Task: estimate the DFT (r2SCAN) result for SrPtAs (strontium platinum arsenide) (I4_1md).
Answer: average net Bader charge per Sr atom 1.45 e, average net Bader charge per Pt atom -0.93 e and average net Bader charge per As atom -0.52 e

Task: estimate the r²SCAN + spin-orbit coupling result for negative charge carriers (e⁻) in MgHgSe2 (magnesium mercury selenide) (R3m) (remark: The undoped crystal's own electrons and holes change the coefficient by 10 μV/K or more up to 10¹⁸ per cm³ at 900 K, and the second set's often at heavier doping and lower temperature too. Those values hang on the gap, and on giving electrons and holes the same relaxation time. r2SCAN usually makes a gap too narrow. HSE06 gives these bands a gap of 1.00 eV).
Answer: maximum power factor divided by relaxation time at 300 K 1.1 ×10¹⁰ W/(m K² s), maximum power factor divided by relaxation time at 600 K 3.1 ×10¹⁰ W/(m K² s) and maximum power factor divided by relaxation time at 900 K 5.7 ×10¹⁰ W/(m K² s)

Task: estimate the r²SCAN+rVV10 result for Ni(001) on LiGaO2(010) (β-NaFeO2 structure) (remark: this method failed a lab check: a work of adhesion's change between two substrates).
Answer: interface separation energy 1.83 J/m², work of adhesion Wad (at most 2γ_metal) 1.83 J/m² and contact angle θ 112 degrees

Q: What does r²SCAN+rVV10 give for the hexagonal Hf5Si3(10-10)/cubic ZnSe(110) interface?
A: The shortest nearest-neighbor distance across the interface is 2.53 angstrom and the interfacial dipole shift is -0.63 eV.